Computed values

GeS2 (No. 72), absolute temperature 300 K
functional: r2SCAN+rVV10
100 × F_cubic/F_harmonic at classical thermal displacements: 16
percentage share of four-phonon interactions in the scattering of heat-conducting phonons: 23
percentage of lattice thermal conductivity from wave-like tunnelling: 2

AlN, absolute temperature 600 K
functional: r2SCAN
100 × F_cubic/F_harmonic at classical thermal displacements: 18
percentage share of four-phonon interactions in the scattering of heat-conducting phonons: 5
percentage of lattice thermal conductivity from wave-like tunnelling: 0.00

BaGe2P2 (No. 105), absolute temperature 300 K
functional: r2SCAN
100 × F_cubic/F_harmonic at classical thermal displacements: 18
percentage share of four-phonon interactions in the scattering of heat-conducting phonons: 8
percentage of lattice thermal conductivity from wave-like tunnelling: 7

stillwellite-type BaBAsO5, absolute temperature 300 K
functional: r2SCAN
100 × F_cubic/F_harmonic at classical thermal displacements: 14

CuCo4GaSe8 (No. 216), absolute temperature 300 K
functional: r2SCAN
100 × F_cubic/F_harmonic at classical thermal displacements: 15
percentage share of four-phonon interactions in the scattering of heat-conducting phonons: 4
percentage of lattice thermal conductivity from wave-like tunnelling: 2

Cu4MnSi2S7 (No. 5), absolute temperature 600 K
functional: r2SCAN
100 × F_cubic/F_harmonic at classical thermal displacements: 29
percentage share of four-phonon interactions in the scattering of heat-conducting phonons: 22
percentage of lattice thermal conductivity from wave-like tunnelling: 13

MgSnTeO6 (P-31c), at 300 K
functional: r2SCAN
100 × F_cubic/F_harmonic at classical thermal displacements: 12
percentage share of four-phonon interactions in the scattering of heat-conducting phonons: 5
percentage of lattice thermal conductivity from wave-like tunnelling: 4

BaMnIrO6 (No. 149), absolute temperature 300 K
functional: r2SCAN+U
100 × F_cubic/F_harmonic at classical thermal displacements: 15
percentage share of four-phonon interactions in the scattering of heat-conducting phonons: 8
percentage of lattice thermal conductivity from wave-like tunnelling: 3

wurtzite BeSe, absolute temperature 600 K
functional: r2SCAN
100 × F_cubic/F_harmonic at classical thermal displacements: 22
percentage share of four-phonon interactions in the scattering of heat-conducting phonons: 23
percentage of lattice thermal conductivity from wave-like tunnelling: 0.00

Ba3SrSb2O9 (P-1), at 300 K
functional: r2SCAN
100 × F_cubic/F_harmonic at classical thermal displacements: 16
percentage share of four-phonon interactions in the scattering of heat-conducting phonons: 19
percentage of lattice thermal conductivity from wave-like tunnelling: 52

Gd2GeO5 (Pnma), at 300 K
functional: r2SCAN
100 × F_cubic/F_harmonic at classical thermal displacements: 15
percentage share of four-phonon interactions in the scattering of heat-conducting phonons: 4
percentage of lattice thermal conductivity from wave-like tunnelling: 7

FeSnSbO6 (No. 102), absolute temperature 300 K
functional: r2SCAN+U
100 × F_cubic/F_harmonic at classical thermal displacements: 13
percentage share of four-phonon interactions in the scattering of heat-conducting phonons: 3
percentage of lattice thermal conductivity from wave-like tunnelling: 2

LiHoP4O12 (No. 15), absolute temperature 600 K
functional: r2SCAN
100 × F_cubic/F_harmonic at classical thermal displacements: 18
percentage share of four-phonon interactions in the scattering of heat-conducting phonons: 22
percentage of lattice thermal conductivity from wave-like tunnelling: 33

BaHfSi3O9 (P-6c2), at 600 K
functional: r2SCAN
100 × F_cubic/F_harmonic at classical thermal displacements: 19
percentage share of four-phonon interactions in the scattering of heat-conducting phonons: 17
percentage of lattice thermal conductivity from wave-like tunnelling: 30

CaIn2P2 (No. 194), absolute temperature 600 K
functional: r2SCAN
100 × F_cubic/F_harmonic at classical thermal displacements: 27
percentage share of four-phonon interactions in the scattering of heat-conducting phonons: 10
percentage of lattice thermal conductivity from wave-like tunnelling: 5

Ti6O11(OH)2 (No. 12), absolute temperature 300 K
functional: r2SCAN
100 × F_cubic/F_harmonic at classical thermal displacements: 16

AgCd2AlS4 (No. 121), absolute temperature 300 K
functional: r2SCAN
100 × F_cubic/F_harmonic at classical thermal displacements: 22
percentage share of four-phonon interactions in the scattering of heat-conducting phonons: 29
percentage of lattice thermal conductivity from wave-like tunnelling: 4

Gd11Y5O24 (No. 5), absolute temperature 600 K
functional: r2SCAN
100 × F_cubic/F_harmonic at classical thermal displacements: 21
percentage share of four-phonon interactions in the scattering of heat-conducting phonons: 5
percentage of lattice thermal conductivity from wave-like tunnelling: 15

SrPd4O8 (No. 166), absolute temperature 600 K
functional: r2SCAN
100 × F_cubic/F_harmonic at classical thermal displacements: 23
percentage share of four-phonon interactions in the scattering of heat-conducting phonons: 9
percentage of lattice thermal conductivity from wave-like tunnelling: 10

Hf2TiNi2Rh2As4 (No. 6), absolute temperature 600 K
functional: r2SCAN
100 × F_cubic/F_harmonic at classical thermal displacements: 26
percentage share of four-phonon interactions in the scattering of heat-conducting phonons: 7
percentage of lattice thermal conductivity from wave-like tunnelling: 10

SiNF (No. 31), absolute temperature 600 K
functional: r2SCAN+rVV10
100 × F_cubic/F_harmonic at classical thermal displacements: 17
percentage share of four-phonon interactions in the scattering of heat-conducting phonons: 23
percentage of lattice thermal conductivity from wave-like tunnelling: 2

Ti4C3N (No. 221), absolute temperature 300 K
functional: r2SCAN
100 × F_cubic/F_harmonic at classical thermal displacements: 9
percentage share of four-phonon interactions in the scattering of heat-conducting phonons: 2
percentage of lattice thermal conductivity from wave-like tunnelling: 1

FeVO4 (No. 63), absolute temperature 300 K
functional: r2SCAN+U
100 × F_cubic/F_harmonic at classical thermal displacements: 15
percentage share of four-phonon interactions in the scattering of heat-conducting phonons: 5
percentage of lattice thermal conductivity from wave-like tunnelling: 3

Ac2O2Se (No. 164), absolute temperature 300 K
functional: r2SCAN
100 × F_cubic/F_harmonic at classical thermal displacements: 14
percentage share of four-phonon interactions in the scattering of heat-conducting phonons: 6
percentage of lattice thermal conductivity from wave-like tunnelling: 1

La7GdO12 (No. 24), absolute temperature 600 K
functional: r2SCAN
100 × F_cubic/F_harmonic at classical thermal displacements: 21
percentage share of four-phonon interactions in the scattering of heat-conducting phonons: 6
percentage of lattice thermal conductivity from wave-like tunnelling: 24

In2RhS4 (Imma), at 600 K
functional: r2SCAN
100 × F_cubic/F_harmonic at classical thermal displacements: 27
percentage share of four-phonon interactions in the scattering of heat-conducting phonons: 10
percentage of lattice thermal conductivity from wave-like tunnelling: 13

Na2WO4 (No. 227), absolute temperature 300 K
functional: r2SCAN
100 × F_cubic/F_harmonic at classical thermal displacements: 15
percentage share of four-phonon interactions in the scattering of heat-conducting phonons: 11
percentage of lattice thermal conductivity from wave-like tunnelling: 13

Ba4Se3S (No. 166), absolute temperature 600 K
functional: r2SCAN+rVV10
100 × F_cubic/F_harmonic at classical thermal displacements: 29
percentage share of four-phonon interactions in the scattering of heat-conducting phonons: 19
percentage of lattice thermal conductivity from wave-like tunnelling: 7

Tb2Te4O11 (No. 15), absolute temperature 300 K
functional: r2SCAN
100 × F_cubic/F_harmonic at classical thermal displacements: 15
percentage share of four-phonon interactions in the scattering of heat-conducting phonons: 9
percentage of lattice thermal conductivity from wave-like tunnelling: 17

RbLiO (No. 62), absolute temperature 300 K
functional: r2SCAN
100 × F_cubic/F_harmonic at classical thermal displacements: 21
percentage share of four-phonon interactions in the scattering of heat-conducting phonons: 19
percentage of lattice thermal conductivity from wave-like tunnelling: 10

Li3BN2 (No. 14), absolute temperature 300 K
functional: r2SCAN
100 × F_cubic/F_harmonic at classical thermal displacements: 19
percentage share of four-phonon interactions in the scattering of heat-conducting phonons: 20
percentage of lattice thermal conductivity from wave-like tunnelling: 32

MgZnSe2 (No. 31), absolute temperature 300 K
functional: r2SCAN+rVV10
100 × F_cubic/F_harmonic at classical thermal displacements: 22
percentage share of four-phonon interactions in the scattering of heat-conducting phonons: 18
percentage of lattice thermal conductivity from wave-like tunnelling: 1